First-principles data

| compound | space group | functional | vF,rms [×10⁶ m/s] | Allen–Dynes logarithmically averaged phonon energy [meV] | Allen–Dynes root-mean-square phonon frequency ω2 [meV] | EPC constant λ × second moment of the phonon energy ⟨ω²⟩ [meV²] | phonon energy at which the cumulative electron-phonon coupling λ(ω) reaches half its total [meV] | ħω_max [meV] |
|---|---|---|---|---|---|---|---|---|
| La3Ir2B2N3 | I4/mmm, no. 139 | PBEsol with spin–orbit coupling | 0.43 | 25 | 40 | 590 | 21 | 120 |
| SrRh2Sn2 | P4/nmm, no. 129 | PBEsol with spin–orbit coupling | 0.47 | 9.1 | 12 | 58 | 8.3 | 27 |